{"formula": "γ-lithium phosphate", "case": "(010) plane strained biaxially by +2%", "xc": "r²SCAN", "distance from O to its farthest first-shell neighbor [Å]": 1.549, "strain perpendicular to the (010) plane [%]": -1.625}